Calculated properties

crystal, space group, method, ρ_calc [g cm⁻³], mean NN distance [Å], lattice parameter along the a axis [Å], lattice parameter c [Å], shortest B nearest-neighbor distance [Å]
boron monoselenide, P63/mmc, r²SCAN+rVV10, 5.601, 2.373, 3.269, 5.752, 2.373